Compound	Symmetry	Theory	Result
Bi$_{2}$Te	P$\bar{3}$m1, trigonal	r²SCAN+rVV10	density 9.05 g/cm³; energy above competing phases 148 meV/atom; cohesive energy 2.54 eV/atom; states at Fermi level 0.61 per eV per atom
KNa$_{2}$Sb$_{3}$Zn$_{3}$	P$\bar{6}$2m, hexagonal	HSEsol	formation energy -0.36 eV per atom